Computed values

- LiSbO$_{2}$ in R$\bar{3}$m, No. 166: DFT (LDA) cell volume (hexagonal axes) 144.4 Å³, number of formula units Z 3
- intermetallic LaY in R3m, No. 160: PET-OMAD-S (machine-learned potential) cell volume (hexagonal axes, 18 atoms) 586.4 Å³, volume per atom 32.58 Å³
- Cs$_{2}$MnCl$_{4}$F$_{2}$ in I4/mmm, No. 139: r²SCAN+U+rVV10 cell volume (Z = 2) 473.6 Å³
- aluminum telluride (Al$_{2}$Te$_{3}$) in I4$_{1}$md, No. 109: PET-OMat-S (machine-learned potential) cell volume (20 atoms) 738.5 Å³
- Ca$_{2}$Nd$_{2}$FeNb$_{3}$O$_{14}$ in P2/c, No. 13: r²SCAN+U cell volume 567.6 Å³, number of formula units Z 2
- InSbSeTe$_{2}$ in R3m, No. 160: DFT (LDA) cell volume (hexagonal axes) 429.2 Å³, number of formula units Z 3
- CsCl-type MnZn: DFT-PBEsol cell volume 25.90 Å³, number of atoms in the cell 2
- SnSiO$_{4}$ in C222$_{1}$, No. 20: hybrid DFT (HSE06) cell volume 419.9 Å³, number of formula units Z 4
- Ca2VGeO6 in P4/mmm: DFT-PBE cell volume 110.9 Å³, number of atoms in the cell 10
- intermetallic ScRe$_{5}$ in C2/m, No. 12: HISS cell volume 180.5 Å³, number of atoms in the cell 12
- wurtzite InSb in P6$_{3}$mc, No. 186: DFT (r2SCAN) cell volume (Z = 2) 140.9 Å³
- lead phosphide (PbP) in P$\bar{3}$m1, No. 164: DFT (LDA) cell volume 90.97 Å³, number of atoms in the cell 4